{"compound": "Ni12InSb3", "space_group": "P4/mmm", "method": "DFT (r2SCAN)", "D(E_F) [per eV per atom]": 0.53}